{"compound": "RbAgTe2", "space_group": "I4/mmm", "method": "r2SCAN+rVV10", "cell volume V [Å³]": 525.0, "number of atoms in the cell": 16}
{"compound": "TiNbP2", "space_group": "P-3m1", "method": "SOGGA", "cell volume V [Å³]": 60.50, "number of formula units Z": 1}